DFT results

r2SCAN gives Chevrel-phase GdMo6Se8 a cell volume (hexagonal axes, Z = 3) of 932.4 Å³.
r2SCAN predicts that F6K2Zr (C2/c, #15) has a unit cell volume of 517.3 Å³ and a number of atoms in the cell of 36.
PBEsol gives CuY (Cmcm, #63) a unit-cell volume (Z = 4) of 166.0 Å³.
PET-OMat-S (machine-learned potential) predicts that Fe3La2 (P-3m1, #164) (remark: doubtful: it relaxed to a cell whose proportions differ from the given one's by over 8%) has a unit cell volume of 123.8 Å³ and a number of atoms in the cell of 5.
PBEsol gives AgCuZr4 (I422, #97) a volume of the unit cell of 234.1 Å³ and a number of formula units Z of 2.
SevenNet-l3i5 (machine-learned potential) gives CuF4Ga (Cmmm, #65) a unit cell volume of 154.1 Å³ and a number of atoms in the cell of 12.
r2SCAN+rVV10 gives AuBr10Y6 (P-1, #2) a volume of the unit cell (Z = 1) of 518.2 Å³ and a volume per atom of 30.48 Å³.
MACE-MPA-0 (machine-learned potential) gives SmNiFeSn2 (I-4m2) a unit-cell volume of 205.7 Å³ and a number of formula units Z of 2.
r2SCAN gives Ba5Bi2OSe (P4/mmm, #123) a cell volume of 343.2 Å³ and a number of atoms in the cell of 9.
LDA predicts that FeCoN2 (P-4m2) has a unit cell volume (4 atoms) of 36.02 Å³.
r2SCAN predicts that KO2Rb (Imm2, #44) has a cell volume V of 165.8 Å³ and a number of formula units Z of 2.
r2SCAN predicts that Ba3O4Zn (Pnma, #62) has a cell volume of 569.9 Å³ and a number of atoms in the cell of 32.
r2SCAN gives AgCu3Ge2S6 (P1, #1) a cell volume of 230.2 Å³, a number of formula units Z of 1 and a volume per atom of 19.18 Å³.
r2SCAN+rVV10 predicts that CdCl2SeSn (Cmcm, #63) has a conventional cell volume of 516.6 Å³ and a number of formula units Z of 4.
PBEsol gives O8Ti2WZr (Pmmm, #47) a unit-cell volume (12 atoms) of 134.9 Å³ and a volume per atom of 11.24 Å³.
PW91 gives wurtzite GaN (P63mc) a conventional cell volume (Z = 2) of 47.64 Å³.